Calculated properties

1. MnSrSb$_2$ (space group #129): LDA net spin moment 0.00 μB per atom
2. YbB6 (space group Pm-3m): r²SCAN net spin moment 0.00 μB per atom